Computed values

NiAs-type magnesium selenide, at T = 300 K
functional: r2SCAN
phonon frequency below which 50% of the heat is carried: 93 cm-1
phonon frequency below which 90% of the heat is carried: 181 cm-1

γ′-Ni3Al (Pm-3m), at 600 K
functional: r2SCAN
phonon frequency below which 50% of the heat is carried: 122 cm-1
phonon frequency below which 90% of the heat is carried: 222 cm-1